Computed values

TiNiZn2 (space group Fm-3m) by G₀W₀@r²SCAN → lifetime of electrons at 2 eV by G0W0 2.2 fs, inelastic mean free path of electrons at 2 eV by G0W0 1.2 nm, inelastic mean free path of electrons at 5 eV by G0W0 0.6 nm, lifetime of holes at 2 eV by G0W0 3.8 fs, inelastic mean free path of holes at 2 eV by G0W0 0.6 nm
GeSi5C6 (space group Cm) by rVV10 → density of states within about 0.4 eV of the Fermi level 0.087 states/eV per atom